monoclinic NiAuZn<sub>6</sub> (C2/m)
functional: DFT-r2SCAN
mean Bader basin volume (Ni): 13.4 Å³
mean Bader basin volume (Au): 20.5 Å³
mean Bader basin volume (Zn): 13.1 Å³

monoclinic Sr<sub>2</sub>BiRhO<sub>6</sub> (C2/m)
functional: DFT-r2SCAN
elastic constant (C46): -8.9 GPa

cubic Cs<sub>2</sub>NiF<sub>6</sub> (Fm-3m)
functional: r2SCAN+U
shear modulus: 7.6 GPa
Young's modulus: 20.1 GPa
Poisson ratio: 0.33
density: 4.14 g/cm³
hydrostatic bulk modulus: 19.6 GPa
universal anisotropy index: 0.00

VZn8 (I4/mmm)
functional: MACE-MPA-0 (machine-learned potential)
energy of formation: 0.02 eV per atom

orthorhombic Hf<sub>3</sub>AlC (Cmcm), (150) surface
functional: DFT-r2SCAN
surface energy: 2.18 J/m²

orthorhombic TiTeSe<sub>4</sub> (Imma)
functional: r2SCAN+SOC
remark: The undoped crystal's own electrons and holes change the coefficient by 10 μV/K or more up to 10¹⁸ per cm³ at 300 K, up to 10¹⁹ at 600 K and up to 10²⁰ at 900 K, and the second set's often at heavier doping and lower temperature too. Those values hang on the gap, and on giving electrons and holes the same relaxation time. r2SCAN usually makes a gap too narrow. HSE06 gives these bands a gap of 0.45 eV
undoped Seebeck coefficient with scattering by density of states (300 K): 264 μV/K
undoped Seebeck coefficient with scattering by density of states (600 K): 125 μV/K
undoped Seebeck coefficient with scattering by density of states (900 K): 80 μV/K

CsCuAuBr6 (P1)
functional: r2SCAN+rVV10
electron density of states mass: 9.5 m_e
effective density of conduction states at 300 K: 7.4e+20 per cm³
distance to the next conduction band of its spin: 0.33 eV
distance to the conduction bottom of the other spin: 0.37 eV
hole mass: 5.4 m_e
hole density of states mass: 5.5 m_e

cubic NbIrCuGa (F-43m)
functional: DFT-r2SCAN
volume: 14.6 Å³ per atom